Task: estimate the r2SCAN meta-GGA result for SrNb2O5 in Cmmm.
Answer: unit cell volume 198.4 Å³ and number of atoms in the cell 16

Task: estimate the r2SCAN meta-GGA result for tetragonal Ni4BeSi (nickel beryllium silicide) in #99.
Answer: unit cell volume 120.0 Å³ and number of atoms in the cell 12

Task: estimate the B3LYP result for alpha-P4S3 (remark: it relaxed far from the starting structure).
Answer: unit cell volume 7626 Å³, number of atoms in the cell 56 and volume per atom 136.2 Å³

Task: estimate the r²SCAN+U result for VO2(M1) in #14.
Answer: unit cell volume (Z = 4) 118.7 Å³ and volume per atom 9.890 Å³

Task: estimate the r2SCAN meta-GGA result for MgYPdAu in F-43m.
Answer: unit cell volume 315.6 Å³ and number of atoms in the cell 16

Task: estimate the WC result for tetragonal Ni2AuSi (nickel gold silicide) in #123.
Answer: unit cell volume 49.80 Å³ and number of formula units Z 1

Task: estimate the DFT (PBEsol) result for rhombohedral ordered AlSe0.5S0.5 in #160.
Answer: unit cell volume (hexagonal axes, 12 atoms) 230.2 Å³

Q: What does PET-OMat-S (machine-learned potential) give for orthorhombic ordered Ge0.75Sn0.25O2 in #47?
A: The unit cell volume (12 atoms) is 126.2 Å³.

Task: estimate the PBE+D3(BJ) result for hexagonal TaMoS4 (tantalum molybdenum sulfide) in #187.
Answer: unit cell volume (Z = 1) 108.2 Å³

Task: estimate the DFT (PBEsol) result for B2CS in R3m.
Answer: unit cell volume (hexagonal axes, 12 atoms) 107.2 Å³

Q: What does DFT-LDA give for tetragonal Sr2NbZrO6 (strontium niobium zirconium oxide) in #123?
A: The unit cell volume is 132.6 Å³ and the number of atoms in the cell is 10.

Q: What does HSE06+D3 give for monoclinic Te2AsPI2 in #6?
A: The unit cell volume (Z = 1) is 183.8 Å³.